- Br$_{2}$ClV (#63): r2SCAN+U+rVV10 mean local plus induced spin moment per V atom 2 μ_B
- cadmium technetium fluoride (CdTcF$_{6}$) (#148): r²SCAN mean local plus induced spin moment per Tc atom 3 μ_B